First-principles data

compound; space group; method; result
ZnYAsO; P4/nmm; DFT (PBEsol); "volume of the unit cell 133.8 Å³; number of atoms in the cell 8"
SnCuYS₃; Ama2; r2SCAN meta-GGA; volume of the unit cell (Z = 4) 528.5 Å³
Ga₂S₂Se; I4₁md; r2SCAN meta-GGA; "volume of the unit cell 498.1 Å³; number of atoms in the cell 20"
diplatinum silicide; Fm3̄m; DFT-LDA; volume of the unit cell (Z = 4) 181.0 Å³
InTl₂Cs₃O₆; C2/m; DFT (PBEsol); "volume of the unit cell (24 atoms) 419.9 Å³; volume per atom 17.50 Å³"
InSb₂S₄Cl; C2/m; PET-OMAD-S+D3(BJ) (machine-learned potential); volume of the unit cell (32 atoms) 716.3 Å³
RhCoO₃; R3c; r2SCAN meta-GGA; "volume of the unit cell (hexagonal axes) 285.0 Å³; number of formula units Z 6"
Hf3Fe2Co7; R-3m; r2SCAN meta-GGA; "volume of the unit cell (hexagonal axes) 478.1 Å³; number of formula units Z 3"
BiTiO₃; R3̄c; DFT (PBEsol); volume of the unit cell (hexagonal axes, Z = 6) 357.6 Å³
TiSi₅C₆; P3m1; DFT (PBEsol); volume of the unit cell (12 atoms) 129.2 Å³
GaLaN₂; I4̄2d; HSE06 hybrid DFT; volume of the unit cell (Z = 4) 231.5 Å³
Ta2MoCN2; Ama2; HSE06 hybrid DFT; "volume of the unit cell (24 atoms) 267.8 Å³; volume per atom 11.16 Å³"